| Compound | Space group | Case | Functional | Zero-phonon line for electron capture in charge state -3 [eV] | E_rel (e⁻ capture at q = -3) [eV] | Mean phonon energy ħω for electron capture at q = -3 [meV] | Classical ΔEb for nonradiative electron capture at charge -3 [eV] | Vertical emission energy for radiative electron capture by the -3 state [eV] | Luminescence band width at room temperature for capture of an electron by the defect with charge -3 [eV] |
|---|---|---|---|---|---|---|---|---|---|
| Sr7Zr(BO3)6 | R-3 | Zr vacancy | r2SCAN with HSE06 band edges | 2.89 | 1.44 | 76 | 0.37 | 1.45 | 0.82 |